Computed values

We ran DFT-r2SCAN on rossite (CaV2O6·4H2O) and found that its elastic constant (C45) is -1.1 GPa, its elastic constant (C46) is -1.0 GPa and its elastic constant (C56) is -1.6 GPa.
We ran DFT-r2SCAN on HfCu3 [#59] and found that its elastic constant (C44) is 50.5 GPa, its elastic constant (C55) is 26.6 GPa and its elastic constant (C66) is 46.0 GPa.
When Tl2Cd2TeO6 [#12] is calculated with DFT-r2SCAN, the elastic constant (C44) is 13.5 GPa, the elastic constant (C55) is 14.3 GPa, the elastic constant (C66) is 30.2 GPa, the elastic constant (C15) is -6.0 GPa, the elastic constant (C25) is -2.3 GPa and the elastic constant (C35) is -6.7 GPa.
When Ga2AlAsTe3 [#8] is calculated with r2SCAN+rVV10, the elastic constant (C11) is 95.4 GPa, the elastic constant (C12) is 13.3 GPa, the elastic constant (C13) is 23.0 GPa, the elastic constant (C22) is 95.0 GPa, the elastic constant (C23) is 26.2 GPa and the elastic constant (C33) is 78.9 GPa.